{"formula": "Al2GaPAs2", "sg": "Imm2, no. 44", "xc": "LDA", "unit cell volume [Å³]": 257.4, "number of atoms in the cell": 12, "volume per atom [Å³]": 21.45}
{"formula": "HfSi5C4Ge2", "sg": "P3m1, no. 156", "xc": "HSE12s", "unit cell volume [Å³]": 168.0, "number of atoms in the cell": 12}
{"formula": "HfVC", "sg": "Pmn21", "xc": "BEEF-vdW", "unit cell volume [Å³]": 81.45, "number of formula units Z": 2, "volume per atom [Å³]": 13.57}
{"formula": "zinc-blende BeS", "sg": "F-43m", "xc": "MS2", "unit cell volume (Z = 4) [Å³]": 113.7}
{"formula": "Sc4CS3", "sg": "Cmmm, no. 65", "xc": "PET-OMAD-S (machine-learned potential)", "unit cell volume [Å³]": 255.2, "number of atoms in the cell": 16}
{"formula": "Pd2AuZn", "sg": "P4/mmm, no. 123", "xc": "r2SCAN", "unit cell volume [Å³]": 60.24, "number of formula units Z": 1, "volume per atom [Å³]": 15.06}
{"formula": "MgPd6Te2", "sg": "P-62m, no. 189", "xc": "r2SCAN", "unit cell volume (Z = 1) [Å³]": 155.2}
{"formula": "HfNb2CN2", "sg": "Imm2, no. 44", "xc": "PBEsol", "unit cell volume (Z = 2) [Å³]": 132.1}
{"formula": "Na3GdI6", "sg": "C2, no. 5", "xc": "r2SCAN+rVV10", "unit cell volume (20 atoms) [Å³]": 753.4, "volume per atom [Å³]": 37.67}
{"formula": "Ca4Al6O13", "sg": "I-43m, no. 217", "xc": "PBEsol", "unit cell volume (46 atoms) [Å³]": 679.9, "volume per atom [Å³]": 14.78}
{"formula": "Ti2SiSbTe2", "sg": "P-4m2", "xc": "r2SCAN+D3(BJ)", "unit cell volume (Z = 1) [Å³]": 121.3, "volume per atom [Å³]": 20.22}
{"formula": "B33 HfPt", "xc": "r2SCAN+rVV10", "unit cell volume [Å³]": 147.6, "number of atoms in the cell": 8}
{"formula": "AuCuSn2", "sg": "Pmma, no. 51", "xc": "SevenNet-l3i5 (machine-learned potential)", "unit cell volume (Z = 2) [Å³]": 172.7, "volume per atom [Å³]": 21.59}
{"formula": "ZrRuPdGa", "sg": "I-4m2, no. 119", "xc": "r2SCAN", "unit cell volume [Å³]": 126.6, "number of formula units Z": 2}
{"formula": "epsilon-TaN", "sg": "P-62m, no. 189", "xc": "LAK", "unit cell volume [Å³]": 70.02, "number of formula units Z": 3, "volume per atom [Å³]": 11.67}
{"formula": "SrPbSSe", "sg": "P4/mmm, no. 123", "xc": "r2SCAN", "unit cell volume [Å³]": 114.8, "number of atoms in the cell": 4}
{"formula": "Mg3BN3", "sg": "P63/m, no. 176", "xc": "LDA", "unit cell volume (Z = 2) [Å³]": 136.7, "volume per atom [Å³]": 9.765}
{"formula": "HfO2", "sg": "Pca21, no. 29", "xc": "PET-OMat-S+D3(BJ) (machine-learned potential)", "unit cell volume [Å³]": 132.8, "number of formula units Z": 4, "volume per atom [Å³]": 11.06}
{"formula": "Pb2Sn2SeS3", "sg": "Cmmm, no. 65", "xc": "HSE06", "unit cell volume [Å³]": 419.0, "number of formula units Z": 2}
{"formula": "Cu5Zn2Si", "sg": "I4/mmm", "xc": "r2SCAN", "unit cell volume [Å³]": 192.5, "number of atoms in the cell": 16, "volume per atom [Å³]": 12.03}
{"formula": "InGaPSb", "sg": "Pmm2", "xc": "PBE", "unit cell volume [Å³]": 114.3, "number of formula units Z": 1, "volume per atom [Å³]": 28.58}
{"formula": "Pb2SnTiO6", "sg": "Fm-3m", "xc": "PBEsol", "unit cell volume (Z = 4) [Å³]": 511.3, "volume per atom [Å³]": 12.78}
{"formula": "InAsSe3S", "sg": "P1", "xc": "r2SCAN+rVV10", "unit cell volume [Å³]": 166.9, "number of formula units Z": 1}
{"formula": "LiF", "xc": "PET-OMAD-S (machine-learned potential)", "unit cell volume [Å³]": 64.12, "number of formula units Z": 4}
{"formula": "CsCl-type TiRu", "xc": "LDA", "unit cell volume (Z = 1) [Å³]": 27.56}
{"formula": "Cu3Sb", "sg": "Pm-3m, no. 221", "xc": "MACE-MPA-0 (machine-learned potential)", "unit cell volume (Z = 1) [Å³]": 59.41}
{"formula": "YScAl2", "sg": "P4/mmm, no. 123", "xc": "r2SCAN", "unit cell volume [Å³]": 85.40, "number of formula units Z": 1, "volume per atom [Å³]": 21.35}
{"formula": "AgCuZnSiTe4", "sg": "I-4", "xc": "PET-OMat-S (machine-learned potential)", "unit cell volume (16 atoms) [Å³]": 463.9, "volume per atom [Å³]": 28.99}
{"formula": "YPtAl", "sg": "Pnma, no. 62", "xc": "r2SCAN", "unit cell volume (Z = 4) [Å³]": 235.2, "volume per atom [Å³]": 19.60}
{"formula": "Hg5SSe2Te2", "sg": "R3m", "xc": "r2SCAN", "unit cell volume (hexagonal axes) [Å³]": 934.5, "number of atoms in the cell": 30}
{"formula": "CoGe2", "sg": "I4/mcm, no. 140", "xc": "PBEsol", "unit cell volume (12 atoms) [Å³]": 162.5}
{"formula": "WSSe", "sg": "P-3m1, no. 164", "xc": "optB88-vdW", "unit cell volume (Z = 2) [Å³]": 119.0}